Crystal & Symmetry & Case & Theory & Remark & Result \\
\hline
monoclinic Na$_{4}$MgSi$_{2}$Se$_{6}$ & C2, #5 & - & r2SCAN & - & mean atomic volume 23.6 Å³/atom \\
tetragonal MgSnP$_{2}$ & I$\bar{4}$2d, #122 & - & r2SCAN & - & G 29.5 GPa; modulus of elasticity in tension 76.4 GPa; Poisson's ratio 0.30; theoretical density 3.40 g cm⁻³; incompressibility K 62.7 GPa; elastic anisotropy (universal index) 0.77 \\
triclinic Mo$_{2}$NiRh$_{9}$ & P$\bar{1}$, #2 & - & r2SCAN & - & formation energy from the elements -0.10 eV/atom \\
tetragonal Ti$_{4}$NiSb$_{2}$ & I4/mcm, #140 & - & r2SCAN & - & elastic constant C$_{11}$ 167 GPa; elastic constant C$_{12}$ 42.3 GPa; elastic constant C$_{13}$ 63.7 GPa; elastic constant C$_{33}$ 207 GPa; elastic constant C$_{44}$ 59.0 GPa; elastic constant C$_{66}$ 58.2 GPa \\
SrLaO2I & Cmcm & - & r²SCAN+rVV10 & - & avg. Bader charge (Sr) 1.57 e; avg. Bader charge (La) 2.01 e; avg. Bader charge (O) -1.39 e; avg. Bader charge (I) -0.80 e \\
CuCo4AlSe8 & F-43m & - & r2SCAN & - & peak electromechanical coupling k² of the shear thickness mode 0.1 %; maximum e$_{31}$,f of a clamped film 0.08 C/m²; maximum energy harvesting figure of merit 0.05 GPa \\
trigonal Nb(BO$_{3}$)(TeO$_{3}$) & P3, #143 & - & a fit to the RPA's screening (on r²SCAN's bands) & - & inverse screening length 1.36 Å⁻¹ \\
BaMo3Se3 & P63/m & - & HSE06 & - & calculated energy band gap 0.00 eV \\
monoclinic Sr$_{7}$PbTa$_{16}$O$_{48}$ & Cm, #8 & (20$\bar{1}$)-oriented surface & r2SCAN & - & surface energy per unit area 1.06 J/m² \\
monoclinic SrHfV$_{2}$O$_{8}$ & C2/m, #12 & under uniaxial strain of +0.75% in the [001] direction & r2SCAN & - & low-frequency dielectric constant 14.8 \\
monoclinic Cs$_{3}$Ce$_{2}$YSe$_{6}$ & C2/m, #12 & - & r²SCAN+rVV10 & - & 5p-projected electron count per Cs site in the occupied bands 6.0; normalized first moment of the occupied Cs 5p projected density of states about the VBM -9.48 eV; 5d-projected electron count per Ce site in the occupied bands 1.7; 4f-projected electron count per Ce site in the occupied bands 1.2; normalized first moment of the occupied Ce 4f projected density of states about the VBM -0.20 eV; 4d-projected electron count per Y site in the occupied bands 1.7 \\
orthorhombic Y2TiO5 & Pnma & - & HSE06 & - & calculated min. direct gap 5.33 eV; calculated electronic band gap E$_{g}$ with SOC included 5.19 eV \\
rhombohedral TaV(PO$_{4}$)$_{3}$ & R3c, #161 & - & r²SCAN+U & - & magnitude of the V quadrupole coupling constant 14.0 MHz; highest NQR transition frequency for V 3.00 MHz; P-site V$_{zz}$ -2.09 ×10²¹ V/m²; phosphorus electric field gradient (EFG) asymmetry parameter 0.25 \\
rhombohedral Cu$_{4}$Zr$_{7}$S$_{16}$ & R3m, #160 & fluorine substitutional on sulfur, 9b lattice site, (x, y, z) = (0.17, 0.83, 0.26), growth limit where this defect forms most easily & r²SCAN with HSE06 band edges & - & defect formation energy E^f for a mid-gap Fermi level 0.07 eV \\
cubic Y$_{2}$Fe$_{2}$O$_{7}$ & Fd$\bar{3}$m, #227 & - & r²SCAN+U & - & Fe magnetic moment 3.61 μ_B \\
trigonal Ti$_{6}$ON$_{2}$ & P$\bar{3}$1m, #162 & (2$\bar{1}$$\bar{1}$2)-oriented surface & r2SCAN & - & work function Φ 3.12 eV \\
tetragonal TaFeGe & P4/nmm, #129 & - & r²SCAN+SOC & - & MAE density -9.58 MJ/m³; anisotropy energy E$_{ani}$ -2.6 meV per magnetic atom \\
Hf4PdC2 & Cmcm & - & r2SCAN & - & optical dielectric constant (real part, 633 nm) -1.1; imaginary relative permittivity (2nk) at 633 nm 12 \\
monoclinic Ca(N$_{3}$)$_{2}$·2H$_{2}$O & P2$_{1}$/c, #14 & - & r²SCAN+rVV10 & - & Pugh's ratio B/G 2.18; longitudinal sound velocity v$_{L}$ 5.88 km s⁻¹; transverse wave speed c$_{T}$ 3.14 km s⁻¹; average sound velocity 3.51 km s⁻¹; Debye temperature 487 K; minimum lattice thermal conductivity κ$_{min}$ 1.5 W m-1 K-1 \\
tetragonal Sr$_{4}$Ti$_{3}$O$_{10}$ & I4/mmm, #139 & biaxially strained by -1.6% in the (110) plane & PBEsol & - & mean atomic volume 12.2 Å³/atom \\
monoclinic KTl$_{2}$NpBr$_{6}$ & P2$_{1}$/c, #14 & - & r²SCAN+rVV10 & - & Np magnetic moment 3.76 μ_B \\
rhombohedral Sc$_{4}$B$_{4}$CO & R3m, #160 & - & PBEsol & - & B$_{0}$ 186 GPa \\
monoclinic LuScGe$_{2}$O$_{7}$ & C2, #5 & - & PBEsol & doubtful & hole effective mass (harmonic mean over directions) 2.417 mₑ \\
hexagonal YRh$_{3}$Ge$_{2}$ & P6$_{3}$/mmc, #194 & - & r2SCAN & - & mean atomic volume 16.3 Å³/atom \\